| compound | method | remark | result |
|---|---|---|---|
| Cu$_3$AsS$_4$(110) on AgCu$_2$PS$_4$(110) | r²SCAN+rVV10 | - | work of separation 0.79 J/m²; shortest distance across 2.26 Å; interface dipole 0.10 eV |
| HfN(100) on TiSi$_2$(111) (Fddd) | r²SCAN+rVV10 | - | work of separation 2.00 J/m²; shortest distance across 2.03 Å; contact potential -2.41 eV |
| Fm-3m NaCl(100) on Fddd Ag2SO4(011), fit 2 | r²SCAN+rVV10 | - | work of separation 0.476 J/m²; shortest distance across 2.32 Å; interface dipole -0.583 eV |
| Ru(0001)/BeO(10$\bar{1}$0) (wurtzite structure) | r²SCAN+rVV10 | this method failed a lab check: a work of adhesion's change between two substrates | work of separation 0.82 J/m²; work of adhesion (at most twice the metal's surface energy) 0.82 J/m²; contact angle 138 degrees |